DFT (r2SCAN) gives ZrAsS (space group No. 71) an As quadrupolar coupling constant C_Q (absolute value) of 147 MHz, a frequency of the uppermost As NQR line of 75.6 MHz, a sulfur electric field gradient (V_zz) of -1.56 ×10²¹ V/m², an asymmetry parameter of the electric field gradient at S of 0.05, a S quadrupolar coupling constant C_Q (absolute value) of 2.62 MHz and a frequency of the uppermost S NQR line of 1.31 MHz.
DFT (r2SCAN) predicts that SrPdCuGa2 (space group I-4m2) has a Pd quadrupolar coupling constant C_Q (absolute value) of 115 MHz, a frequency of the uppermost Pd NQR line of 34.4 MHz, a copper electric field gradient (V_zz) of 1.40 ×10²¹ V/m², an asymmetry parameter of the electric field gradient at Cu of 0.00, a Cu quadrupolar coupling constant C_Q (absolute value) of 7.44 MHz and a frequency of the uppermost Cu NQR line of 3.72 MHz.